Task: estimate the r²SCAN+U result for rhombohedral NiFeO₃ (R3, no. 146).
Answer: Ni phonon band center 225 cm⁻¹, Fe phonon band center 290 cm⁻¹ and O phonon band center 438 cm⁻¹

Q: What does r2SCAN give for monoclinic Ba₂Cu₃VS₆ (C2/c, no. 15)?
A: The Ba phonon band center is 64 cm⁻¹, the Cu phonon band center is 124 cm⁻¹, the V phonon band center is 313 cm⁻¹ and the S phonon band center is 231 cm⁻¹.

Task: estimate the r²SCAN+U+rVV10 result for NH4Co(HCO2)Cl2 (C2/c).
Answer: N phonon band center 614 cm⁻¹, H phonon band center 1704 cm⁻¹, Co phonon band center 174 cm⁻¹, C phonon band center 913 cm⁻¹, O phonon band center 486 cm⁻¹ and Cl phonon band center 167 cm⁻¹

Task: estimate the r2SCAN result for CuInZrS3 (P21/m).
Answer: Cu phonon band center 126 cm⁻¹, In phonon band center 44 cm⁻¹, Zr phonon band center 156 cm⁻¹ and S phonon band center 235 cm⁻¹